According to DFT-r2SCAN, yttrium silver tin sulfide (YAgSnS$_3$) (Pnma) has a S 3p orbital occupancy per atom of 4.7 and a VBM-referenced center of mass of the occupied S 3p partial DOS of -2.95 eV.

According to DFT-r2SCAN, Ca3AgGa (Cmcm) has an Ag 4d orbital occupancy per atom of 9.9, a barycentre of the filled part of the Ag 4d band referenced to the Fermi energy of -4.87 eV, a Ga 4s orbital occupancy per atom of 1.7, a barycentre of the filled part of the Ga 4s band referenced to the Fermi energy of -5.75 eV, a Ga 4p orbital occupancy per atom of 3.4 and a barycentre of the filled part of the Ga 4p band referenced to the Fermi energy of -1.18 eV.

At the DFT-r2SCAN level, Zn$_4$GaAl$_7$ intermetallic (P$\bar{3}$m1) shows a Zn 3d orbital occupancy per atom of 9.9, a barycentre of the filled part of the Zn 3d band referenced to the Fermi energy of -7.95 eV, a Ga 4s orbital occupancy per atom of 1.1, a barycentre of the filled part of the Ga 4s band referenced to the Fermi energy of -5.66 eV, a Ga 4p orbital occupancy per atom of 2.0 and a barycentre of the filled part of the Ga 4p band referenced to the Fermi energy of -4.74 eV.

At the DFT-r2SCAN level, Li$_2$GeTeO$_6$ (R3) shows a Ge 4s orbital occupancy per atom of 0.6, a VBM-referenced center of mass of the occupied Ge 4s partial DOS of -6.94 eV, a Ge 4p orbital occupancy per atom of 0.9, a VBM-referenced center of mass of the occupied Ge 4p partial DOS of -3.97 eV, a Te 5s orbital occupancy per atom of 0.7 and a VBM-referenced center of mass of the occupied Te 5s partial DOS of -9.04 eV.

At the DFT-r2SCAN level, ErBi$_2$O$_4$Cl (P4/mmm) shows an O 2p orbital occupancy per atom of 5.0, a VBM-referenced center of mass of the occupied O 2p partial DOS of -2.34 eV, a Cl 3p orbital occupancy per atom of 5.6 and a VBM-referenced center of mass of the occupied Cl 3p partial DOS of -2.04 eV.

At the r2SCAN+rVV10 level, Sn$_2$Ge$_4$Te$_7$ (R$\bar{3}$m) shows a Sn 5s orbital occupancy per atom of 1.7, a barycentre of the filled part of the Sn 5s band referenced to the Fermi energy of -6.60 eV, a Sn 5p orbital occupancy per atom of 2.2, a Ge 4s orbital occupancy per atom of 1.8, a barycentre of the filled part of the Ge 4s band referenced to the Fermi energy of -7.42 eV and a Ge 4p orbital occupancy per atom of 2.3.

At the r2SCAN+U level, GdMo5O8 (P21/c) shows an O 2p orbital occupancy per atom of 4.9 and a VBM-referenced center of mass of the occupied O 2p partial DOS of -4.31 eV.

At the DFT-r2SCAN level, La2MgPt2Al3 (Cm) shows a La 5d orbital occupancy per atom of 2.2, a barycentre of the filled part of the La 5d band referenced to the Fermi energy of -2.14 eV, a La 4f orbital occupancy per atom of 0.2, a barycentre of the filled part of the La 4f band referenced to the Fermi energy of -1.76 eV, a Pt 5d orbital occupancy per atom of 9.0 and a barycentre of the filled part of the Pt 5d band referenced to the Fermi energy of -3.90 eV.

At the DFT-r2SCAN level, yttrium magnesium rhodium germanide (Y$_2$MgRh$_3$Ge$_4$) (P$\bar{4}$m2) shows a Ge 4p orbital occupancy per atom of 3.0 and a barycentre of the filled part of the Ge 4p band referenced to the Fermi energy of -3.29 eV.

At the DFT-r2SCAN level, manganese rhodium germanide (MnRh$_4$Ge$_2$) (R$\bar{3}$m) shows a Mn 3d orbital occupancy per atom of 5.5, a barycentre of the filled part of the Mn 3d band referenced to the Fermi energy of -2.92 eV, a Rh 4d orbital occupancy per atom of 8.4, a barycentre of the filled part of the Rh 4d band referenced to the Fermi energy of -2.68 eV, a Ge 4s orbital occupancy per atom of 1.4 and a barycentre of the filled part of the Ge 4s band referenced to the Fermi energy of -9.67 eV.

At the DFT-r2SCAN level, Pd$_7$Cu$_2$Ag$_3$ intermetallic (Fmmm) shows a Pd 4d orbital occupancy per atom of 9.4, a barycentre of the filled part of the Pd 4d band referenced to the Fermi energy of -2.25 eV, a Cu 3d orbital occupancy per atom of 9.8, a barycentre of the filled part of the Cu 3d band referenced to the Fermi energy of -1.97 eV, an Ag 4d orbital occupancy per atom of 9.8 and a barycentre of the filled part of the Ag 4d band referenced to the Fermi energy of -4.40 eV.

According to DFT-r2SCAN, GdIn intermetallic (P4/mmm) has an In 5p orbital occupancy per atom of 2.1 and a barycentre of the filled part of the In 5p band referenced to the Fermi energy of -1.93 eV.

At the r2SCAN+U+rVV10 level, brucite-type Ni(OH)$_2$ shows a Ni 3d orbital occupancy per atom of 8.2, a VBM-referenced center of mass of the occupied Ni 3d partial DOS of -2.42 eV, an O 2p orbital occupancy per atom of 5.2, a VBM-referenced center of mass of the occupied O 2p partial DOS of -3.90 eV, a H 1s orbital occupancy per atom of 0.3 and a VBM-referenced center of mass of the occupied H 1s partial DOS of -6.67 eV.

At the DFT-r2SCAN level, lanthanum tin chloride (La$_5$Sn$_3$Cl) (P6$_3$/mcm) shows a La 5d orbital occupancy per atom of 2.0, a barycentre of the filled part of the La 5d band referenced to the Fermi energy of -1.80 eV, a La 4f orbital occupancy per atom of 0.1, a barycentre of the filled part of the La 4f band referenced to the Fermi energy of -1.26 eV, a Sn 5s orbital occupancy per atom of 1.4 and a barycentre of the filled part of the Sn 5s band referenced to the Fermi energy of -6.85 eV.

At the r2SCAN+rVV10 level, C$_{14}$H$_{24}$FeKN$_8$ (I4/m) shows a K 3p orbital occupancy per atom of 6.0, a VBM-referenced center of mass of the occupied K 3p partial DOS of -12.06 eV, a Fe 3d orbital occupancy per atom of 6.6, a VBM-referenced center of mass of the occupied Fe 3d partial DOS of -2.11 eV, a C 2p orbital occupancy per atom of 2.9 and a VBM-referenced center of mass of the occupied C 2p partial DOS of -4.57 eV.

According to DFT-r2SCAN, molybdenum chromium nitride (MoCr$_3$N) (Pm$\bar{3}$m) has a Mo 4d orbital occupancy per atom of 5.3, a barycentre of the filled part of the Mo 4d band referenced to the Fermi energy of -2.26 eV, a Cr 3d orbital occupancy per atom of 4.9, a barycentre of the filled part of the Cr 3d band referenced to the Fermi energy of -2.29 eV, a N 2p orbital occupancy per atom of 4.1 and a barycentre of the filled part of the N 2p band referenced to the Fermi energy of -6.63 eV.